{"formula": "tetragonal LaBiOS2", "xc": "the RPA on parting layers (on PBEsol's orbitals, with r2SCAN+D4's spacing and relaxation)", "RPA interlayer binding energy [meV Å⁻²]": 32.9}